Simulation summary

C2MoN4Nb4W (No. 8) was studied in TM, where its unit-cell volume equals 257.5 Å³ and its number of formula units Z equals 2. CoCu2 (No. 139) was studied in SevenNet-0 (machine-learned potential), where its cell volume V equals 69.06 Å³, its number of formula units Z equals 2 and its volume per atom equals 11.51 Å³. Within DFT-r2SCAN, GeO6Si2 (No. 15) is found to have a cell volume of 461.2 Å³ and a number of atoms in the cell of 36. Within DFT-r2SCAN, ScZn3 (Pm-3m) is found to have a unit cell volume of 65.68 Å³ and a number of atoms in the cell of 4.